Calculated properties

cubic ordered NbW0.5Mo0.5 in F-43m, No. 216 by PET-OMAD-S (machine-learned potential) -> shear modulus (Hill average) 63.48 GPa, Young's modulus (Hill average) 173.0 GPa, elastic constant C11 319.5 GPa, elastic constant C12 154.9 GPa, elastic constant C44 53.30 GPa, Poisson's ratio (Hill average) 0.362
cubic TaRu7 in Fm-3m, No. 225 by GFN1-xTB (tight binding) -> shear modulus (Hill average) 161.3 GPa, Young's modulus (Hill average) 396.4 GPa, elastic constant C11 385.5 GPa, elastic constant C12 172.6 GPa, elastic constant C44 213.2 GPa, Poisson's ratio (Hill average) 0.229
orthorhombic Zr3Pt3GeSi2 in Imm2, No. 44 by PET-OMat-S (machine-learned potential) -> shear modulus (Hill average) 63.66 GPa, Young's modulus (Hill average) 167.7 GPa, highest zone-centre vibration of the computed cell 304.0 cm⁻¹, Poisson's ratio (Hill average) 0.317, longitudinal speed of sound in a polycrystal 5.032 km/s, transverse speed of sound in a polycrystal 2.603 km/s
orthorhombic Ta2HfAsP2 in Amm2, No. 38 by PET-MAD-S 1.6 (machine-learned potential) -> shear modulus (Hill average) 106.2 GPa, Young's modulus (Hill average) 259.7 GPa, Poisson's ratio (Hill average) 0.223, longitudinal speed of sound in a polycrystal 5.183 km/s, transverse speed of sound in a polycrystal 3.096 km/s, elastic Debye temperature 397.4 K
orthorhombic WMo3VC5 in Amm2, No. 38 by PET-OMat-S (machine-learned potential) -> shear modulus (Hill average) 212.1 GPa, Young's modulus (Hill average) 527.5 GPa, Poisson's ratio (Hill average) 0.244, longitudinal speed of sound in a polycrystal 8.124 km/s, transverse speed of sound in a polycrystal 4.729 km/s, elastic Debye temperature 720.2 K
orthorhombic IrAlS in Pmn21, No. 31 by PET-OMat-S (machine-learned potential) -> shear modulus (Hill average) 74.41 GPa, Young's modulus (Hill average) 188.3 GPa, Poisson's ratio (Hill average) 0.265, longitudinal speed of sound in a polycrystal 5.253 km/s, transverse speed of sound in a polycrystal 2.969 km/s, elastic Debye temperature 386.4 K
tetragonal LaPdGeN in P4/nmm, No. 129 by MACE-MPA-0 (machine-learned potential) -> shear modulus (Hill average) 45.86 GPa, Young's modulus (Hill average) 119.1 GPa, elastic constant C11 124.8 GPa, elastic constant C12 68.76 GPa, elastic constant C13 79.71 GPa, elastic constant C33 212.7 GPa
orthorhombic niobium monoselenide (NbSe) in Cmcm, No. 63 by MACE-MPA-0 (machine-learned potential) -> shear modulus (Hill average) 84.96 GPa, Young's modulus (Hill average) 217.5 GPa, elastic constant C11 240.2 GPa, elastic constant C12 103.4 GPa, elastic constant C13 134.7 GPa, elastic constant C33 271.6 GPa
tetragonal HfTiRuNi in P4mm, No. 99 by PET-OMat-S (machine-learned potential) -> shear modulus (Hill average) 49.32 GPa, Young's modulus (Hill average) 134.9 GPa, elastic constant C11 252.7 GPa, elastic constant C12 104.5 GPa, elastic constant C13 153.1 GPa, elastic constant C33 197.7 GPa
Ba2Pd2SeS3 in P-1 by MACE-MPA-0+D3(BJ) (machine-learned potential) -> shear modulus (Hill average) 17.28 GPa, Young's modulus (Hill average) 45.91 GPa, highest zone-centre vibration of the computed cell 322.8 cm⁻¹, energy relative to the Pm order -2.226 meV/atom, Poisson's ratio (Hill average) 0.328, longitudinal speed of sound in a polycrystal 3.530 km/s
YLu2TaO7 in Cmcm by SevenNet-l3i5 (machine-learned potential) -> shear modulus (Hill average) 90.78 GPa, Young's modulus (Hill average) 230.6 GPa, Poisson's ratio (Hill average) 0.270, longitudinal speed of sound in a polycrystal 5.811 km/s, transverse speed of sound in a polycrystal 3.261 km/s, elastic Debye temperature 460.2 K
Mg8HfZr3Pb4 in I4/mmm by PET-MAD-S 1.6 (machine-learned potential) -> shear modulus (Hill average) 35.98 GPa, Young's modulus (Hill average) 89.54 GPa, highest zone-centre vibration of the computed cell 279.3 cm⁻¹, energy of mixing from Mg2HfPb and Mg2ZrPb in the P4/mmm structure 0.088 meV/atom, Poisson's ratio (Hill average) 0.244, longitudinal speed of sound in a polycrystal 3.935 km/s